Simulation summary

compound; space group; theory; result
tetragonal La4TaN5; I4, No. 79; DFT (r2SCAN); "Drude plasma energy ħΩ_p 3.33 eV; root-mean-square Fermi velocity 4.78 ×10⁵ m/s; interconnect figure of merit ρλ 21.6 ×10⁻¹⁶ Ω m²; minimum plasma energy ħω_p 2.98 eV; largest principal value of ω_p 3.92 eV; best-axis ρλ 16.1 ×10⁻¹⁶ Ω m²"
hexagonal Y5Sn3; P6_3/mcm, No. 193; DFT (r2SCAN); "Drude plasma energy ħΩ_p 1.61 eV; root-mean-square Fermi velocity 2.37 ×10⁵ m/s; interconnect figure of merit ρλ 48.6 ×10⁻¹⁶ Ω m²; minimum plasma energy ħω_p 1.51 eV; largest principal value of ω_p 1.79 eV; best-axis ρλ 36.9 ×10⁻¹⁶ Ω m²"
monoclinic Hf3TaSb; C2/m, No. 12; DFT (r2SCAN); "Drude plasma energy ħΩ_p 2.65 eV; root-mean-square Fermi velocity 2.75 ×10⁵ m/s; interconnect figure of merit ρλ 20.7 ×10⁻¹⁶ Ω m²; minimum plasma energy ħω_p 1.62 eV; largest principal value of ω_p 3.26 eV; best-axis ρλ 14.2 ×10⁻¹⁶ Ω m²"
BaAgGe2; Cmcm; DFT (r2SCAN); "Drude plasma energy ħΩ_p 3.22 eV; root-mean-square Fermi velocity 6.23 ×10⁵ m/s; interconnect figure of merit ρλ 31.6 ×10⁻¹⁶ Ω m²; minimum plasma energy ħω_p 1.06 eV; largest principal value of ω_p 4.42 eV; best-axis ρλ 17.8 ×10⁻¹⁶ Ω m²"
cubic ZrZn22; Fd-3m, No. 227; DFT (r2SCAN); "Drude plasma energy ħΩ_p 3.60 eV; root-mean-square Fermi velocity 6.32 ×10⁵ m/s; interconnect figure of merit ρλ 26.4 ×10⁻¹⁶ Ω m²"
tetragonal Ti5CoNi4; P4/mmm, No. 123; DFT (r2SCAN); "Drude plasma energy ħΩ_p 4.35 eV; root-mean-square Fermi velocity 3.33 ×10⁵ m/s; interconnect figure of merit ρλ 9.29 ×10⁻¹⁶ Ω m²; minimum plasma energy ħω_p 2.69 eV; largest principal value of ω_p 4.97 eV; best-axis ρλ 7.21 ×10⁻¹⁶ Ω m²"
orthorhombic Ba3Pd3Ga8; Immm, No. 71; DFT (r2SCAN); "Drude plasma energy ħΩ_p 3.17 eV; root-mean-square Fermi velocity 5.98 ×10⁵ m/s; interconnect figure of merit ρλ 31.3 ×10⁻¹⁶ Ω m²; minimum plasma energy ħω_p 2.69 eV; largest principal value of ω_p 3.51 eV; best-axis ρλ 23.9 ×10⁻¹⁶ Ω m²"
trigonal LaYGa2Al2; P-3m1, No. 164; DFT (r2SCAN); "Drude plasma energy ħΩ_p 4.00 eV; root-mean-square Fermi velocity 5.54 ×10⁵ m/s; interconnect figure of merit ρλ 17.6 ×10⁻¹⁶ Ω m²; minimum plasma energy ħω_p 3.39 eV; largest principal value of ω_p 4.27 eV; best-axis ρλ 15.9 ×10⁻¹⁶ Ω m²"
monoclinic Ti2Mn4Al3C3; C2/c, No. 15; DFT (r2SCAN); "Drude plasma energy ħΩ_p 1.88 eV; root-mean-square Fermi velocity 2.04 ×10⁵ m/s; interconnect figure of merit ρλ 31.6 ×10⁻¹⁶ Ω m²; minimum plasma energy ħω_p 1.13 eV; largest principal value of ω_p 2.19 eV; best-axis ρλ 24.9 ×10⁻¹⁶ Ω m²"
MgSb3; Cmcm; r2SCAN+rVV10; "Drude plasma energy ħΩ_p 4.35 eV; root-mean-square Fermi velocity 5.95 ×10⁵ m/s; interconnect figure of merit ρλ 17.3 ×10⁻¹⁶ Ω m²; minimum plasma energy ħω_p 2.81 eV; largest principal value of ω_p 6.02 eV; best-axis ρλ 10.5 ×10⁻¹⁶ Ω m²"
monoclinic SnNb5Se8; C2/m, No. 12; DFT (r2SCAN); "Drude plasma energy ħΩ_p 1.76 eV; root-mean-square Fermi velocity 2.63 ×10⁵ m/s; interconnect figure of merit ρλ 47.7 ×10⁻¹⁶ Ω m²; minimum plasma energy ħω_p 0.88 eV; largest principal value of ω_p 2.53 eV; best-axis ρλ 25.3 ×10⁻¹⁶ Ω m²"
Rb3CdSn4; Pmmn; DFT (r2SCAN); "Drude plasma energy ħΩ_p 2.42 eV; root-mean-square Fermi velocity 5.58 ×10⁵ m/s; interconnect figure of merit ρλ 57.3 ×10⁻¹⁶ Ω m²; minimum plasma energy ħω_p 0.73 eV; largest principal value of ω_p 3.66 eV; best-axis ρλ 33.7 ×10⁻¹⁶ Ω m²"
orthorhombic SrYGe3; Cmcm, No. 63; DFT (r2SCAN); "Drude plasma energy ħΩ_p 2.86 eV; root-mean-square Fermi velocity 4.18 ×10⁵ m/s; interconnect figure of merit ρλ 28.6 ×10⁻¹⁶ Ω m²; minimum plasma energy ħω_p 2.11 eV; largest principal value of ω_p 3.76 eV; best-axis ρλ 17.2 ×10⁻¹⁶ Ω m²"
triclinic CsAg2ZrCl8; P-1, No. 2; r2SCAN+rVV10; "Drude plasma energy ħΩ_p 1.08 eV; root-mean-square Fermi velocity 2.27 ×10⁵ m/s; interconnect figure of merit ρλ 97.8 ×10⁻¹⁶ Ω m²; minimum plasma energy ħω_p 0.09 eV; largest principal value of ω_p 1.85 eV; best-axis ρλ 33.6 ×10⁻¹⁶ Ω m²"
tetragonal Y4ScRh5; P4/mmm, No. 123; DFT (r2SCAN); "Drude plasma energy ħΩ_p 4.32 eV; root-mean-square Fermi velocity 5.72 ×10⁵ m/s; interconnect figure of merit ρλ 16.5 ×10⁻¹⁶ Ω m²; minimum plasma energy ħω_p 4.17 eV; largest principal value of ω_p 4.61 eV; best-axis ρλ 15.3 ×10⁻¹⁶ Ω m²"
rhombohedral Pd2Cu2Al3; R-3m, No. 166; DFT (r2SCAN); "Drude plasma energy ħΩ_p 7.66 eV; root-mean-square Fermi velocity 11.2 ×10⁵ m/s; interconnect figure of merit ρλ 9.47 ×10⁻¹⁶ Ω m²; minimum plasma energy ħω_p 6.59 eV; largest principal value of ω_p 8.14 eV; best-axis ρλ 8.48 ×10⁻¹⁶ Ω m²"
cubic ZrNb2Ir; F-43m, No. 216; DFT (r2SCAN); "Drude plasma energy ħΩ_p 5.00 eV; root-mean-square Fermi velocity 4.95 ×10⁵ m/s; interconnect figure of merit ρλ 11.3 ×10⁻¹⁶ Ω m²"
tetragonal Y2Ni4ZnAs3; P-4m2, No. 115; DFT (r2SCAN); "Drude plasma energy ħΩ_p 4.15 eV; root-mean-square Fermi velocity 4.89 ×10⁵ m/s; interconnect figure of merit ρλ 14.3 ×10⁻¹⁶ Ω m²; minimum plasma energy ħω_p 3.68 eV; largest principal value of ω_p 4.37 eV; best-axis ρλ 12.5 ×10⁻¹⁶ Ω m²"
TaNb2W2; Cmcm; DFT (r2SCAN); "Drude plasma energy ħΩ_p 6.84 eV; root-mean-square Fermi velocity 5.88 ×10⁵ m/s; interconnect figure of merit ρλ 6.91 ×10⁻¹⁶ Ω m²; minimum plasma energy ħω_p 5.92 eV; largest principal value of ω_p 7.66 eV; best-axis ρλ 5.56 ×10⁻¹⁶ Ω m²"
Ba2InTeS5; Cmc21; r2SCAN+rVV10; "Drude plasma energy ħΩ_p 1.85 eV; root-mean-square Fermi velocity 7.53 ×10⁵ m/s; interconnect figure of merit ρλ 108 ×10⁻¹⁶ Ω m²; minimum plasma energy ħω_p 0.05 eV; largest principal value of ω_p 3.21 eV; best-axis ρλ 36.1 ×10⁻¹⁶ Ω m²"
tetragonal Y4Pd15In; P4/mmm, No. 123; DFT (r2SCAN); "Drude plasma energy ħΩ_p 3.54 eV; root-mean-square Fermi velocity 3.93 ×10⁵ m/s; interconnect figure of merit ρλ 19.0 ×10⁻¹⁶ Ω m²; minimum plasma energy ħω_p 2.75 eV; largest principal value of ω_p 3.88 eV; best-axis ρλ 16.5 ×10⁻¹⁶ Ω m²"